First-principles data

With r²SCAN+rVV10, we obtain for K(110) on a C-ended Ti$_{3}$AlC(001) (antiperovskite structure) substrate a work of separation of 0.94 J/m², a work of adhesion W$_{ad}$ (at most 2γ_metal) of 0.26 J/m², a Young–Dupré contact angle of 0 ° and a metal–substrate distance of 2.75 Å.
Calculations on MgB (Fmmm) with r2SCAN meta-GGA yield a volume-specific absorption cross-section σ$_{abs}$/V of a small sphere in H₂O (400–700 nm) of 29 μm²/μm³ and a volume-specific absorption cross-section σ$_{abs}$/V of a small sphere in H₂O (700–1350 nm) of 4.3 μm²/μm³.
Calculations on a disordered solid solution of TiZn$_{2.25}$Ir$_{0.75}$ (Pm$\bar{3}$m) with r2SCAN meta-GGA yield an avg. NN spacing (Ti–Ir) of 2.68 Å, an avg. NN spacing (Ti–Zn) of 2.76 Å, a ⟨d$_{NN}$(Ir–Ir)⟩ of 2.82 Å, an avg. NN spacing (Ir–Zn) of 2.72 Å and a ⟨d$_{NN}$(Zn–Zn)⟩ of 2.74 Å.
With r2SCAN meta-GGA, we obtain for TaFe3B2 (P6/mmm) a CIE 1976 lightness of 77, a CIELAB a* (+ red, − green) of 0.00, a yellowness (b*) of -1 and a CIE 1976 a,b chroma of 1.
With r²SCAN+U, we obtain for rutile FeF$_{2}$ (300 K) a phonon thermal conductivity (κ$_{ph}$) of 9.2 W/(m·K), a monoisotopic lattice thermal conductivity of 9.2 W/(m·K), a lattice contribution to the thermal conductivity with 100 nm grains of 7.1 W/(m·K), a phonon thermal diffusivity of 3.1 mm²/s, a constant-volume heat capacity of 2.93 MJ/(m³ K) and a heat-capacity-weighted phonon–phonon linewidth in per cent of frequency of 2.6.
Calculations on Hf4CuGa3 (Pmm2) with r2SCAN meta-GGA yield a ħω_p of 3.80 eV, an rms Fermi velocity ⟨v_F²⟩^(1/2) of 3.78 ×10⁵ m/s, a ρ$_{0λ}$ product of 13.3 ×10⁻¹⁶ Ω m², a minimum unscreened plasma frequency of 2.73 eV, a largest principal plasma frequency of 4.84 eV and a resistivity–mean free path product along the best axis of 8.32 ×10⁻¹⁶ Ω m².
Calculations on CsHSi2O5 (Pnma) with r2SCAN meta-GGA yield a hole mass parallel to the c-axis of 3.9 m₀, a hole mass along the b-axis of 13 m₀ and an a-axis hole mass m$_{h}$,a of 22 m₀.
With r2SCAN meta-GGA, we obtain for a self-trapped electron in Ca3Ge2P4 (P21/c) (remark: no self-trapped carrier was found) a trapping energy of 0.00 eV.
Calculations on ZnZr$_{4}$SiC$_{2}$ (P$\bar{6}$m2) with GGA-PBEsol yield a frequency of the lowest Γ-point optical mode (negative values denote imaginary frequencies) of 63.94 1/cm.
With HISS, we obtain for PtBa$_{4}$ (Pm$\bar{3}$m) a volume of 53.2 Å^3/atom.
With r²SCAN+rVV10, we obtain for a film of α-Ti$_{3}$SiC$_{2}$(0001) on rock-salt MgO(100), fit 2 a d$_{min}$ (film–substrate) of 2.09 Å and an interfacial dipole of 3.05 eV.
With r²SCAN+rVV10, we obtain for SnLaTe (P4/nmm) an optical dielectric constant (real part, 633 nm) of 3.7 and an imaginary dielectric function ε$_{2}$(633 nm) of 4.8.
Calculations on Sn$_{4}$Au$_{2}$Rh (C2/m) with r2SCAN meta-GGA yield a mean Rh Bader volume of 19.6 Å³, a mean Au Bader volume of 24.9 Å³ and a mean Sn Bader volume of 22.1 Å³.
Calculations on HfTiScN (P$\bar{3}$m1) with DFT-LDA yield a density of states N(E) averaged over approximately E$_{F}$ ± 0.2 eV of 0.752 states/eV per atom.
With r2SCAN meta-GGA, we obtain for Al$_{2}$IrSc (Cmcm) an average Sc Bader charge of 1.62 e, an average Ir Bader charge of -4.27 e and an average Al Bader charge of 1.33 e.
With r2SCAN meta-GGA, we obtain for TiSr$_{2}$O$_{3}$F$_{2}$ (P4/nmm) a frequency of the lowest Γ-point optical mode (negative values denote imaginary frequencies) of 53.79 1/cm, an ε$_{∞}$ (isotropic average) of 3.400, a long-wavelength index of refraction (isotropic average) of 1.844 and an optical anisotropy Δn (n$_{e}$ − n$_{o}$) of -0.148.
Calculations on amorphous W71Mg29 with r2SCAN meta-GGA (remark: a learned potential made the glass; the alloy has partly unmixed; some cells are partly ordered; not converged) yield a S(300 K) of 1.9 μV/K.
Calculations on HgK$_{2}$F$_{6}$ (P$\bar{3}$m1) with r²SCAN shifted to the HSE06 gap yield a calculated absorption onset energy minus bandgap of 0.09 eV, an optical absorption edge at 10 μm⁻¹ (direct transitions only) of 2.64 eV, an α$_{dir}$(589 nm) of 0.00 per μm and an ideal solar conversion efficiency of a 0.5 micron thick PV cell without phonon-assisted absorption of 10.4 %.
With LAK, we obtain for ordered PtSn$_{0.5}$Si$_{0.5}$S (P2$_{1}$) (remark: doubtful: it includes the strain energy of another functional's geometry) a formation energy per atom of -0.66 eV per atom.
Calculations on IrAlMnO$_{6}$ (P$\bar{3}$1c) (300 K) with r²SCAN+U (remark: metallic, and in good metals electrons carry most of the heat; the lattice part leaves out scattering by electrons, so may be too high) yield a phonon thermal conductivity (κ$_{ph}$) of 9.7 W/(m·K), a monoisotopic lattice thermal conductivity of 9.7 W/(m·K), a lattice contribution to the thermal conductivity with 100 nm grains of 6.7 W/(m·K), a phonon thermal diffusivity of 3.1 mm²/s, a constant-volume heat capacity of 3.10 MJ/(m³ K) and a heat-capacity-weighted phonon–phonon linewidth in per cent of frequency of 1.2.
With r²SCAN+U, we obtain for VCoMg$_{30}$O$_{32}$ (P4/mmm) an energy above the ground-state hull of 18 meV atom⁻¹ and a volumetric mass density of 3.75 g/cm^3.
Calculations on GaZn$_{3}$AgSe$_{5}$ (P1) with r²SCAN+rVV10 yield a volumetric mass density of 5.49 g/cm^3, an energy above the lowest-energy combination of other phases of 14 meV atom⁻¹ and a cohesive energy of the solid of 3.17 eV per atom.
With r²SCAN shifted to the HSE06 gap, we obtain for YSiBO$_{5}$ (P3$_{1}$) a refractive index in the long-wavelength limit of 1.74, a high-frequency relative permittivity of 3.04, a n(589 nm) of 1.76, a long-wavelength Δn of 0.014, a birefringence at a wavelength of 589 nm of 0.015 and an Abbe number V$_{d}$ of 71.
Calculations on AlCdCl$_{4}$ (P$\bar{1}$) with r²SCAN+rVV10 yield a shear modulus of 6.1 GPa, an E-modulus of 15.4 GPa, a Poisson's coefficient ν of 0.27, a volumetric mass density of 2.92 g/cm^3, a bulk modulus B of 11.2 GPa and a universal elastic anisotropy (A$_{U}$) of 0.81.
Calculations on Mg2SiSe4 (I-42m) (at 600 K) with r²SCAN+rVV10 yield a median MFP of heat-carrying phonons of 20 nm, a κ-weighted median phonon speed of 2.0 km/s and a median heat-carrier lifetime of 9.5 ps.
Calculations on Fm-3m Co2FeGa(110) on R-3 CaSnO3(10-14) with r²SCAN+rVV10 with HSE06 band edges (remark: this method failed a lab check: a barrier's change between two metals on one substrate) yield an n-SBH of 1.14 eV and a p-SBH of 3.66 eV.
Calculations on lithium incorporated on the cadmium sublattice in CdSiAsP (Cc) (in the growth limit that most favours this defect) with r²SCAN with HSE06 band edges yield a formation energy at the VBM for charge state 0 of 1.00 eV and a formation energy at the VBM for charge state -1 of 1.03 eV.
With r2SCAN meta-GGA, we obtain for ordered Ga$_{0.5}$Al$_{0.5}$As$_{0.75}$P$_{0.25}$ (Fmm2) a formation energy per atom of -0.56 eV per atom.
With r2SCAN meta-GGA, we obtain for ZnPtPdCa$_{2}$ (Imm2) a shear modulus of 33.0 GPa, an E-modulus of 86.7 GPa, a Poisson's coefficient ν of 0.31, a volumetric mass density of 7.07 g/cm^3, a bulk modulus B of 75.8 GPa and a universal elastic anisotropy (A$_{U}$) of 0.42.
Calculations on nitrogen incorporated on the oxygen sublattice adjacent to zirconium incorporated on the gallium sublattice in monoclinic Ga$_{2}$O$_{3}$ with HSE06 hybrid DFT yield a binding energy of the complex (N$_{O}$ (q = +1) + Zr$_{Ga}$ (q = +1) -> (N$_{O}$-Zr$_{Ga}$) (q = +2), positive = bound) of -0.61 eV, a binding energy of the complex (N$_{O}$ (q = 0) + Zr$_{Ga}$ (q = +1) -> (N$_{O}$-Zr$_{Ga}$) (q = +1), positive = bound) of -0.38 eV and a binding energy of the complex (N$_{O}$ (q = -1) + Zr$_{Ga}$ (q = +1) -> (N$_{O}$-Zr$_{Ga}$) (q = 0), positive = bound) of 0.40 eV.
Calculations on InAuSc$_{2}$ (P4/mmm) with HISS yield a calculated E$_{g}$ of 0.00 eV.
With r2SCAN meta-GGA, we obtain for Sc2Pt2Zn (Immm) an electric field gradient V$_{zz}$ at Sc of -2.03 ×10²¹ V/m², a Sc quadrupolar asymmetry parameter η$_{Q}$ of 0.17, an abs(C$_{Q}$) for Sc of 10.8 MHz, a highest pure quadrupole resonance frequency of scandium of 2.30 MHz, an electric field gradient V$_{zz}$ at Zn of 11.1 ×10²¹ V/m² and a Zn quadrupolar asymmetry parameter η$_{Q}$ of 0.60.